First-principles data

compound  space group  case  method  lattice volume expansion due to a single iron interstitial [Å³]  Fe-induced change in net cell magnetic moment (one atom added) [Bohr magnetons]
Cu3Si  P63/mmc  interstitial Fe  r2SCAN  22.3  2.33